formula  symmetry  functional  average volume per atom [Å³/atom]
Mn8Ge  I4/mmm  DFT-r2SCAN  14
ZrTi2Si2  P4/mbm, #127  DFT-PBEsol  16